Computed values

r2SCAN+rVV10 run on NbAu2(10-10)/Mn2Au(110) finished: shortest nearest-neighbor distance across the interface = 2.66 Å
r²SCAN run on Sc2N (R-3m), (0001) face finished: surface formation energy = 1.48 J m-2